Crystal & Space group & Case & Functional & Remark & Result \\
\hline
Pt3AlO2 & P-3m1 & - & r2SCAN & - & heat of formation -1.45 eV per atom \\
CdP4O11 & P-1 & - & r2SCAN & - & splitting of the top two valence bands 0.01 eV \\
LaPtBi & P63mc & (11-20) surface, 7.1 Å film & PBEsol & doubtful: the gap is so narrow that the bands may be crossed or inverted & computed bandgap 0.03 eV \\
SrMgSbBr & #166 & - & r2SCAN & - & r2SCAN band gap before spin-orbit correction 1.87 eV \\